Simulation summary

Cu2MgSc (#194) by r2SCAN meta-GGA → single-crystal elastic constant C11 134 GPa, single-crystal elastic constant C12 62.8 GPa, single-crystal elastic constant C13 56.3 GPa, single-crystal elastic constant C33 159 GPa, single-crystal elastic constant C44 33.1 GPa
Br6KPuTl (#163) by r2SCAN+U → 3p orbital population per K atom (occupied states) 6.0, normalized first moment of the occupied K 3p projected density of states about the VBM -12.25 eV, 6s orbital population per Tl atom (occupied states) 2.0, normalized first moment of the occupied Tl 6s projected density of states about the VBM -3.46 eV, 6p orbital population per Tl atom (occupied states) 0.7, 6d orbital population per Pu atom (occupied states) 2.3